Simulation summary

* ordered NiAs0.5P0.5 (P2_1/c, monoclinic): r2SCAN meta-GGA permittivity at 633 nm (ε1) -0.19, permittivity at 633 nm (ε2) 22
* Fe2Pt3Zn (P4/mmm, tetragonal): r2SCAN meta-GGA permittivity at 633 nm (ε1) -0.93, permittivity at 633 nm (ε2) 26
* Y2CuZn (P4/mmm, tetragonal): r2SCAN meta-GGA permittivity at 633 nm (ε1) -1.4, permittivity at 633 nm (ε2) 12
* RhIr5B4 (C2/m, monoclinic): r2SCAN meta-GGA permittivity at 633 nm (ε1) -1.5, permittivity at 633 nm (ε2) 14
* SrPd4SnP2 (P4/mmm, tetragonal): r2SCAN meta-GGA permittivity at 633 nm (ε1) -6.1, permittivity at 633 nm (ε2) 11
* Ta3W2Ru (P4/mmm, tetragonal): r2SCAN meta-GGA permittivity at 633 nm (ε1) 1.2, permittivity at 633 nm (ε2) 30
* RhInGa3 (P1, triclinic): r2SCAN meta-GGA permittivity at 633 nm (ε1) -5.4, permittivity at 633 nm (ε2) 24
* Sc4Cu3Ag (P4/mmm, tetragonal): r2SCAN meta-GGA permittivity at 633 nm (ε1) -3.2, permittivity at 633 nm (ε2) 7.1